Q: What does DFT (r2SCAN) give for Ca3Al3TaSi2O14 (P321)?
A: The position of the strongest Raman peak is 592 cm⁻¹, the area percentage of the strongest Raman peak is 17, the Raman efficiency dS/dΩ of the most intense line is 23 ×10⁻⁹ per cm per sr, the summed Raman efficiency ΣS_i (all peaks) is 130 ×10⁻⁹ per cm per sr and the isotropic average of the electronic dielectric tensor is 3.09.